Computed values

Re2 S4 Se2 Ti1 (space group #156) | r2SCAN+D3(BJ) | lattice constant a 3.334 Å | lattice constant c 18.70 Å | density 6.517 g/cm³ | mean distance to the nearest neighbour 2.439 Å | shortest distance from Se to its first shell of neighbours 2.524 Å | longest distance from Se to its first shell of neighbours 2.528 Å